Calculated properties

C10H8Cu3I3N2S [P-1] by r2SCAN+rVV10 -> field gradient Vzz (S) 16.1 ×10²¹ V/m², field gradient's asymmetry (S) 0.63, quadrupole coupling size (S) 27.0 MHz, highest NQR line (S) 14.4 MHz
Ca2ZnAl7 [P4mm] by DFT-r2SCAN -> field gradient Vzz (Zn) -2.06 ×10²¹ V/m², field gradient's asymmetry (Zn) 0.00, quadrupole coupling size (Zn) 6.08 MHz, highest NQR line (Zn) 1.83 MHz
HgInAlTe2Se2 [P1] by r2SCAN+rVV10 -> field gradient Vzz (In) 1.31 ×10²¹ V/m², field gradient's asymmetry (In) 0.59, quadrupole coupling size (In) 24.5 MHz, highest NQR line (In) 3.97 MHz, field gradient Vzz (Al) -0.72 ×10²¹ V/m², field gradient's asymmetry (Al) 0.41
Ag5S2F [Cm] by DFT-r2SCAN -> field gradient Vzz (S) 8.95 ×10²¹ V/m², field gradient's asymmetry (S) 0.30, quadrupole coupling size (S) 15.0 MHz, highest NQR line (S) 7.62 MHz, field gradient Vzz (F) 5.94 ×10²¹ V/m², field gradient's asymmetry (F) 0.82
Ca2Cu3O5 [Cmmm] by DFT-r2SCAN -> field gradient Vzz (Ca) -1.00 ×10²¹ V/m², field gradient's asymmetry (Ca) 0.32, quadrupole coupling size (Ca) 0.990 MHz, highest NQR line (Ca) 0.210 MHz
Cu2PSe4 [I-42m] by DFT-r2SCAN -> field gradient Vzz (Cu) -0.94 ×10²¹ V/m², field gradient's asymmetry (Cu) 0.00, quadrupole coupling size (Cu) 4.98 MHz, highest NQR line (Cu) 2.49 MHz, field gradient Vzz (P) -0.34 ×10²¹ V/m², field gradient's asymmetry (P) 0.00
RbTl2SnBr5 [Cmcm] by r2SCAN+rVV10 -> field gradient Vzz (Rb) -1.59 ×10²¹ V/m², field gradient's asymmetry (Rb) 0.33, quadrupole coupling size (Rb) 5.12 MHz, highest NQR line (Rb) 2.61 MHz, field gradient Vzz (Tl) -10.9 ×10²¹ V/m², field gradient's asymmetry (Tl) 0.90
ordered Sr1.5Ca0.5Pt [C2/m] by DFT-r2SCAN -> field gradient Vzz (Ca) -0.41 ×10²¹ V/m², field gradient's asymmetry (Ca) 0.18, quadrupole coupling size (Ca) 0.409 MHz, highest NQR line (Ca) 0.087 MHz
Mn5Rh6As [Immm] by DFT-r2SCAN -> field gradient Vzz (As) -1.11 ×10²¹ V/m², field gradient's asymmetry (As) 0.24, quadrupole coupling size (As) 8.36 MHz, highest NQR line (As) 4.22 MHz
TiIrCuZn [I-4m2] by DFT-r2SCAN -> field gradient Vzz (Ti) -0.53 ×10²¹ V/m², field gradient's asymmetry (Ti) 0.00, quadrupole coupling size (Ti) 3.18 MHz, highest NQR line (Ti) 0.682 MHz, field gradient Vzz (Cu) 0.42 ×10²¹ V/m², field gradient's asymmetry (Cu) 0.00
Zr3Pd2In3 [P-62m] by DFT-r2SCAN -> field gradient Vzz (Zr) 5.79 ×10²¹ V/m², field gradient's asymmetry (Zr) 0.15, quadrupole coupling size (Zr) 24.6 MHz, highest NQR line (Zr) 7.35 MHz, field gradient Vzz (Pd) 5.33 ×10²¹ V/m², field gradient's asymmetry (Pd) 0.00
Pb2CeS4 [Pbam] by r2SCAN+rVV10 -> field gradient Vzz (Pb) 9.25 ×10²¹ V/m², field gradient's asymmetry (Pb) 0.65